First-principles data

With r²SCAN+D4, we obtain for Y3C2 (#164) a modulus of rigidity (G) of 30 GPa and a Young's modulus of 76 GPa.